the study of a defect (r2SCAN+rVV10, against HSE06's band edges, with one trapped carrier's self-interaction removed) predicts that S_Cl in CuGaCOCl₄ (No. 2) has an acceptor PL peak energy of 2.18 eV and an energy of formation of the defect with the Fermi energy at the gap centre, in the growth limit that favours it of 1.05 eV.